Computed values

Bi2O2Te in I4/mmm was studied in r2SCAN, where its lowest optical phonon at the zone centre (negative if imaginary) equals 20.51 cm⁻¹.

OsCs4H6 in Im-3m was studied in r2SCAN+rVV10, where its sizes of spin moments (with spin-orbit coupling, Os) equals 0.12 μB and its net spin moment (with spin-orbit coupling) equals 0.31 μB per formula unit.

Within r2SCAN+U, HT-lithium cobalt oxide is found to have a hole mass (in the ab plane) of 3.3 m_e and a hole mass (along c) of 3.9 m_e.

Within r2SCAN, ordered Zr0.5Ti0.5Si in P2_1/m is found to have a mean Bader basin volume (Zr) of 14.4 Å³, a mean Bader basin volume (Ti) of 11.3 Å³ and a mean Bader basin volume (Si) of 19.7 Å³.